Simulation summary

Calculations on thortveitite-type indium pyrosilicate with SevenNet-l3i5 (machine-learned potential) yield a unit cell volume (Z = 2) of 273.1 Å³ and a volume per atom of 12.41 Å³.